Simulation summary

L21 Co2HfGa by r²SCAN → slope of ln(magnetic moment) vs. ln(volume) 1.76, bulk modulus 164 GPa
orthorhombic FeNi3 (space group Imm2) by r²SCAN → ρλ along the worst axis 9.43 ×10⁻¹⁶ Ω m², transport spin polarization 60 %
tetragonal GdYO2Cl2 (space group P4mm) by r²SCAN → E_above_hull 10 meV per atom, cohesive energy per atom 6.14 eV/atom, mass per unit volume 5.62 g/cc
monoclinic BaMo2O2(P2O7)2 (space group P2_1/c) by r²SCAN+U → E_above_hull 0.0 meV per atom, mass per unit volume 3.85 g/cc
rhombohedral C12H24Br2N6S3Zn (space group R3) by HSE06 → calculated direct gap E_g^dir 5.32 eV, calculated E_g^SOC 5.30 eV
orthorhombic Mg5Sb4 (space group Cmce) by HSE06 → calculated energy gap 0.00 eV
a-Ta18.5Ge11.8O69.7 by r²SCAN+rVV10 (remark: a learned potential made the glass; this method failed its lab check; its conductivities tend to be low) → Allen–Feldman (AF) thermal conductivity at T = 300 K 0.599 W m⁻¹ K⁻¹, thermal diffusivity a (T = 300 K) 0.290 mm²/s
Cu3VSe2S2 (space group Cmm2) by r²SCAN → frequency of the strongest IR mode 440 cm⁻¹, IR intensity of the most intense mode 166 km/mol, IR intensity summed over all modes 395 km/mol, largest ω_LO among the polar modes 448 cm⁻¹
monoclinic La3AgO6 (space group P2/m), vacant La site (Va_{La}), Wyckoff site 2n, x = 0.39, y = 0.5, z = 0.23, at equilibrium with the competing phases the compound would decompose into by r²SCAN with HSE06 band edges (remark: further charges may be stable) → formation energy (charge +1, Fermi level at VBM) 2.61 eV, formation energy (charge 0, Fermi level at VBM) 3.71 eV, formation energy (charge -1, Fermi level at VBM) 5.22 eV, formation energy (charge -2, Fermi level at VBM) 7.43 eV, formation energy (charge -3, Fermi level at VBM) 8.83 eV
monoclinic manganese tungsten oxide (MnWO4) (space group P2/c) by revTPSS → Mn spin moment 3.95 μ_B [measured: ordered moment = 4.42 μB (for Mn)]
perovskite lanthanum lutetium oxide by r²SCAN → bulk elastic modulus 155 GPa
monoclinic ordered Sc0.25Ga0.25Al0.5N (space group P2/m) by r²SCAN → harmonic mean of the directional hole effective masses 0.544 m0, G_Hill 174.8 GPa, Young's modulus (Voigt–Reuss–Hill average) 424.4 GPa, isotropic Poisson ratio (VRH) 0.214, longitudinal sound speed in the polycrystalline material 9.814 km/s
K4OBr2 (space group I4/mmm), (110) surface, ending in half a plane of K over K2OBr2, from the bulk band edges by r²SCAN+rVV10 → VBM depth below vacuum 1.82 eV
hexagonal ordered Hf0.75Ti0.25P (space group P-6m2) by PBEsol → average volume per atom 16.9 Å^3/atom
monoclinic Nb2MoTe6 (space group C2/m) by r²SCAN+rVV10 → EFG tensor eigenvalue V_zz for Nb -6.79 ×10²¹ V/m², quadrupole asymmetry parameter for niobium 0.44, size of the Nb NMR quadrupolar coupling C_Q 52.5 MHz, highest-frequency Nb NQR line 8.61 MHz, EFG tensor eigenvalue V_zz for Mo -9.41 ×10²¹ V/m², quadrupole asymmetry parameter for molybdenum 0.52
orthorhombic MnCo6Al5 (space group Cmmm) by r²SCAN (remark: without LO-TO splitting) → highest phonon wavenumber at q = 0 (without LO–TO splitting) 410 cm⁻¹